Simulation summary

TeO₃ [Fd3̄m]
functional: r2SCAN
remark: or more
electrons' distance to the next band at their edge: 5.00 eV